Within r²SCAN+rVV10 with HSE06 band edges, Pm-3m LaCd (100)/Cmcm BaZnOS (010) (remark: this method failed a lab check: a barrier's change between two metals on one substrate) is found to have an electron Schottky barrier of 0.110 eV and a hole Schottky barrier of 3.27 eV.

Within r²SCAN+rVV10, TlThBr₅ (space group Immm, #71) is found to have an occupation n_6s per Tl atom of 2.0, a mean energy of the filled thallium 6s states measured from the valence band edge of -3.28 eV, an occupation n_6p per Tl atom of 0.7, an occupation n_6d per Th atom of 2.1, an occupation n_5f per Th atom of 0.6 and a mean energy of the filled thorium 5f states measured from the valence band edge of -1.10 eV.